First-principles data

Within r2SCAN+rVV10, TlPuBr6 (R-3) is found to have a calculated E_g (direct) of 0.90 eV and a calculated band gap with SOC of 0.94 eV. Within HSE06 hybrid DFT, Mg8Fe2O11 (No. 164) is found to have a calculated E_g (direct) of 2.90 eV. K2BePo2 (No. 72) was studied in HSE06 hybrid DFT, where its calculated E_g (direct) equals 2.47 eV, its calculated band gap with SOC equals 1.74 eV and its calculated direct band gap with SOC equals 1.74 eV. Within HSE06 hybrid DFT, PbZrO3 (No. 62) is found to have a calculated E_g (direct) of 3.72 eV, a calculated band gap with SOC of 3.37 eV and a calculated direct band gap with SOC of 3.39 eV. Within HSE06 hybrid DFT, K8Bi2Se (Immm) is found to have a calculated E_g (direct) of 0.72 eV, a calculated band gap with SOC of 0.28 eV and a calculated direct band gap with SOC of 0.36 eV. Within HSE06 hybrid DFT, Li7CrN4 (No. 137) is found to have a calculated E_g (direct) of 1.77 eV. Within r2SCAN meta-GGA, Cu2Zr2O5 (No. 2) is found to have a calculated E_g (direct) of 2.55 eV. Within HSE06 hybrid DFT, PaTcO5 (No. 15) is found to have a calculated E_g (direct) of 0.71 eV. BaWF7 (No. 11) was studied in HSE06 hybrid DFT, where its calculated E_g (direct) equals 1.89 eV. Within HSE06 hybrid DFT, KAlSn5 (No. 5) is found to have a calculated E_g (direct) of 1.03 eV. Within DFT (PBEsol), CaIn2O4 (No. 227) is found to have a calculated E_g (direct) of 2.08 eV. Measurements on CaIn2O4 (Pnma) find a band gap of 3.2 eV (powder, approximate, RuO2-loaded photocatalyst). Within HSE06 hybrid DFT, geikielite (MgTiO3) (No. 148) is found to have a calculated E_g (direct) of 5.33 eV and a calculated band gap with SOC of 5.31 eV. In the lab, MgTiO3 (R-3) shows a band gap of 3.7 eV (298 K). Within HSE06 hybrid DFT, K2CdSnCl6 (R3) is found to have a calculated E_g (direct) of 3.73 eV, a calculated band gap with SOC of 3.17 eV and a calculated direct band gap with SOC of 3.71 eV. Within HSE06 hybrid DFT, K2CaP2O7 (No. 14) is found to have a calculated E_g (direct) of 6.79 eV and a calculated band gap with SOC of 6.79 eV. monoclinic K3Fe(CN)6 was studied in r2SCAN meta-GGA, where its calculated E_g (direct) equals 0.92 eV. Within r2SCAN+rVV10, C13H14F3NO3 (No. 4) is found to have a calculated E_g (direct) of 3.97 eV. Within HSE06 hybrid DFT, RbInMo2O8 (No. 164) is found to have a calculated E_g (direct) of 5.71 eV and a calculated band gap with SOC of 5.70 eV. BiCoSbO6 (No. 102) was studied in HSE06 hybrid DFT, where its calculated E_g (direct) equals 0.49 eV. Within r2SCAN meta-GGA, gamma-P3N5 is found to have a calculated E_g (direct) of 3.92 eV. Within HSE06 hybrid DFT, C16H11AgF2N3O2P (No. 2) is found to have a calculated E_g (direct) of 2.63 eV and a calculated band gap with SOC of 2.61 eV. K3PbMg2Cl9 (No. 164) was studied in r2SCAN+rVV10, where its calculated E_g (direct) equals 4.84 eV and its calculated band gap with SOC equals 3.85 eV. Within HSE06 hybrid DFT, EuPtH6 (No. 166) is found to have a calculated E_g (direct) of 1.77 eV. Within HSE06 hybrid DFT, Al2SiS (No. 122) is found to have a calculated E_g (direct) of 2.15 eV and a calculated band gap with SOC of 1.75 eV. Al3AsSe3 (No. 8) was studied in HSE06 hybrid DFT, where its calculated E_g (direct) equals 1.98 eV and its calculated band gap with SOC equals 1.97 eV. Within HSE06 hybrid DFT, ordered Mg0.8Cd0.2S (No. 119) is found to have a calculated E_g (direct) of 3.74 eV and a calculated band gap with SOC of 3.72 eV. cubic LaAlO3 was studied in HSE06 hybrid DFT, where its calculated E_g (direct) equals 5.03 eV, its calculated band gap with SOC equals 4.87 eV, its mass density equals 6.59 g/cc and its E_compound − E_competing phases equals -40 meV atom⁻¹. As measured, LaAlO3 (perovskite) has a band gap of 5.6 eV (d-state bandgap). As measured, LaAlO3 (perovskite, R-3c) has a band gap of 5.6 eV. As measured, LaAlO3 (rhombohedral perovskite, R-3c) has a density of 6.51 g/cm³. Within HSE06 hybrid DFT, ordered Na0.5Li0.5GaGeSe4 (No. 81) is found to have a calculated E_g (direct) of 2.96 eV and a calculated band gap with SOC of 2.87 eV. NaCuInBr6 (C2) was studied in HSE06 hybrid DFT, where its calculated E_g (direct) equals 1.95 eV. spinel MgGa2O4 was studied in HSE06 hybrid DFT, where its calculated E_g (direct) equals 5.11 eV and its calculated band gap with SOC equals 5.10 eV. Within HSE06 hybrid DFT, C14H14O4 (No. 2) is found to have a calculated E_g (direct) of 3.56 eV and a calculated band gap with SOC of 3.48 eV. AgC2O2 (No. 14) was studied in HSE06 hybrid DFT, where its calculated E_g (direct) equals 2.86 eV and its calculated band gap with SOC equals 2.77 eV. C4H5CdN2O4P (P21/c) was studied in HSE06 hybrid DFT, where its calculated E_g (direct) equals 4.02 eV and its calculated band gap with SOC equals 4.00 eV.